{"formula": "Ga2S3", "sg": "I4_1md, tetragonal", "xc": "GGA-PBEsol", "unit cell volume (20 atoms) [Å³]": 486.3}
{"formula": "Li2GaScO4", "sg": "P2/m, monoclinic", "xc": "MACE-MPA-0 (machine-learned potential)", "cell volume V (8 atoms) [Å³]": 78.33}
{"formula": "CsLuC2O6", "sg": "C2/c, monoclinic", "xc": "GGA-PBEsol", "volume of the conventional unit cell (40 atoms) [Å³]": 603.0, "volume per atom [Å³]": 15.08}
{"formula": "Nd8Cr7IrO24", "sg": "P-1, triclinic", "xc": "r2SCAN+U", "unit cell volume (Z = 1) [Å³]": 467.2}
{"formula": "Cd2SnS2Se", "sg": "P3m1, trigonal", "xc": "r2SCAN+D3(BJ)", "cell volume V (6 atoms) [Å³]": 133.0}
{"formula": "CdHg4S4Te", "sg": "I-4m2, tetragonal", "xc": "PET-OMat-S (machine-learned potential)", "volume of the conventional unit cell (20 atoms) [Å³]": 573.0, "volume per atom [Å³]": 28.65}
{"formula": "Mn3Fe4", "sg": "I4/mmm", "xc": "GGA-PBEsol", "volume of the conventional unit cell [Å³]": 150.0, "number of atoms in the cell": 14}
{"formula": "chalcopyrite AgFeSe2", "xc": "RPBE", "unit-cell volume [Å³]": 405.6, "number of formula units Z": 4}
{"formula": "Rb2ZrClI4Br", "sg": "I4mm", "xc": "B3PW91", "unit cell volume [Å³]": 780.6, "number of atoms in the cell": 18}
{"formula": "MgHfPtZn", "sg": "F-43m, cubic", "xc": "r²SCAN", "unit-cell volume (Z = 4) [Å³]": 270.0}
{"formula": "DyCuGe", "sg": "P6_3mc, hexagonal", "xc": "r²SCAN", "unit cell volume (6 atoms) [Å³]": 112.3}
{"formula": "ZnBr3", "sg": "C2, monoclinic", "xc": "PET-OMat-S (machine-learned potential)", "unit cell volume [Å³]": 608.7, "number of atoms in the cell": 16, "volume per atom [Å³]": 38.05}
{"formula": "Au", "xc": "WC", "unit-cell volume [Å³]": 68.56, "number of atoms in the cell": 4}
{"formula": "CdZn7Te8", "sg": "P3m1", "xc": "GGA-PBEsol", "volume of the conventional unit cell [Å³]": 460.0, "number of formula units Z": 1, "volume per atom [Å³]": 28.75}
{"formula": "Fe2SiGe", "sg": "P4/mmm, tetragonal", "xc": "r²SCAN", "unit cell volume [Å³]": 43.68, "number of atoms in the cell": 4}
{"formula": "TiVN2", "sg": "Pmm2, orthorhombic", "xc": "SCAN", "volume of the unit cell (Z = 1) [Å³]": 36.42}